| Compound | Symmetry | Method | Remark | Net moment per formula unit [μB] |
|---|---|---|---|---|
| InCoAu2Sn2 | #71 | PBEsol | another spin order may be lower | 0.93 |